Computed values

When LiEr4Ge4 (space group #62) is calculated with a learned potential, quasi-harmonic to first order, at constant pressure, without any electrons' part, on a structure that the potential relaxed and DFT didn't, the heat capacity at constant pressure at 300 K by a learned potential is 216.0 J/(mol K). We ran a learned potential, quasi-harmonic to first order, at constant pressure, without any electrons' part, on a structure that the potential relaxed and DFT didn't on zinc-blende gallium phosphide (GaP) (space group #216) and found that its heat capacity at constant pressure at 300 K by a learned potential is 43.4 J/(mol K). Experiment gives GaP (F-43m) a heat capacity of 44.1 J/(mol K) (zincblende, 298.15 K). When ZrReCo (space group Imma) is calculated with a learned potential, quasi-harmonic to first order, at constant pressure, without any electrons' part, on a structure that the potential relaxed and DFT didn't, the heat capacity at constant pressure at 300 K by a learned potential is 71.7 J/(mol K). When HfW4C5 (space group #166) is calculated with a learned potential, quasi-harmonic to first order, at constant pressure, without any electrons' part, on a structure that the potential relaxed and DFT didn't, the heat capacity at constant pressure at 300 K by a learned potential is 176 J/(mol K). When CeReCo (space group #74) is calculated with a learned potential, quasi-harmonic to first order, at constant pressure, without any electrons' part, on a structure that the potential relaxed and DFT didn't, the heat capacity at constant pressure at 300 K by a learned potential is 72.9 J/(mol K). We ran a learned potential, quasi-harmonic to first order, at constant pressure, on a structure that the potential relaxed and DFT didn't on Sr6Mg23Bi (space group #225) and found that its heat capacity at constant pressure at 300 K by a learned potential is 735 J/(mol K). When Ca3TlBi2 (space group #71) is calculated with a learned potential, quasi-harmonic to first order, at constant pressure, on a structure that the potential relaxed and DFT didn't, the heat capacity at constant pressure at 300 K by a learned potential is 151.2 J/(mol K). We ran a learned potential, quasi-harmonic to first order, at constant pressure, without any electrons' part, on a structure that the potential relaxed and DFT didn't on CaFeO3 (space group Pnma) and found that its heat capacity at constant pressure at 300 K by a learned potential is 105.5 J/(mol K).